Compound & Symmetry & Functional & D$_{calc}$ [g/cm³] & Average distance from each atom to its closest neighbor [Å] & Unit cell dimension a [Å] & Length of lattice vector b [Å] & Cell parameter along the c axis [Å] & Average distance from the Pd site to its 12 nearest neighbors [Å] \\
\hline
Ni-Pd-Ga compound Ni$_{3}$Pd$_{3}$Ga$_{2}$ & Pmmm & DFT-PBEsol & 10.33 & 2.572 & 3.612 & 3.747 & 7.537 & 2.634 \\